## Mn₃Co₄Al (Im-3m, no. 229)
r2SCAN meta-GGA results
volumetric mass density: 7.79 g/cm3
energy above the convex hull of competing phases: 41 meV atom⁻¹
cohesion energy: 4.26 eV atom⁻¹
electronic DOS g(E_F): 0.51 per eV per atom

## HgZn₂Be₂S₅ (P2₁, no. 4)
r2SCAN+rVV10 results
volumetric mass density: 4.67 g/cm3
energy above the convex hull of competing phases: 28 meV atom⁻¹
cohesion energy: 3.62 eV atom⁻¹

## Mg₂AlSbO₆ (R-3, no. 148)
r2SCAN meta-GGA results
volumetric mass density: 4.80 g/cm3
cohesion energy: 5.20 eV atom⁻¹

## Li2CaNb4O8 (P2/m)
r2SCAN meta-GGA results
volumetric mass density: 5.61 g/cm3
energy above the convex hull of competing phases: 29 meV atom⁻¹
cohesion energy: 6.31 eV atom⁻¹